Calculated properties

TeOF2 in P41; r2SCAN+rVV10; magnetic moment: 0.00 μB per formula unit
CuFeGe2O6 in C2/c; r²SCAN; magnetic moment: 0.00 μB per formula unit
MgNiP2O7 in C2; r2SCAN+U; magnetic moment: 0.00 μB per formula unit
La8Sc2In in C2/m; r²SCAN; magnetic moment: 0.00 μB per formula unit
Li2TiN2 in P-3m1; optB86b-vdW; magnetic moment: 0.00 μB per formula unit
Mg3Co5Ni4B6 in P2; r²SCAN; magnetic moment: 0.00 μB per formula unit
Co3ZnC in Pm-3m; r²SCAN; magnetic moment: 0.00 μB per formula unit
AlGeO2N in Cc; r²SCAN; magnetic moment: 0.00 μB per formula unit
CsKSnClF3 in P21/m; r2SCAN+rVV10; magnetic moment: 0.00 μB per formula unit
GeSiSe3 in C2/m; HSE06+D3; magnetic moment: 0.00 μB per formula unit
CaGd2Te4 in P2/m; r²SCAN; magnetic moment: 0.00 μB per formula unit
Rb4ScCr2F12 in I41md; HSE06; magnetic moment: 0.00 μB per formula unit
Cs4Ba3Mg10P10 in R-3m; LAK; magnetic moment: 0.00 μB per formula unit
PdGe15O32 in C2; r2SCANh; magnetic moment: 0.00 μB per formula unit
ScMn2Ge4 in I4/mmm; GGA-PBEsol (remark: another spin order may be lower); magnetic moment: 5.43 μB per formula unit
HoIr in Pm-3m; optB88-vdW (remark: 4f moments left out); magnetic moment: 0.00 μB per formula unit